First-principles data

Compound, Symmetry, Theory, Volume per atom [A^3/atom]
AlCoNi2C, P4/mmm, hybrid DFT (HSE06), 10.4